Computed values

PdNi5 (P-62m) was studied in PBEsol+SOC, where its theoretical energy band gap equals 0.00 eV.
Within r2SCAN, Mg3HfPd4 (I4/mmm) is found to have a plasma frequency of 5.80 eV, a √⟨v_F²⟩ of 6.33 ×10⁵ m/s, a bulk resistivity × electron mean free path of 9.80 ×10⁻¹⁶ Ω m², a plasma frequency along the direction where it is lowest of 5.72 eV, a maximum plasma energy ħω_p of 5.97 eV and a resistivity–mean free path product along the best axis of 8.90 ×10⁻¹⁶ Ω m².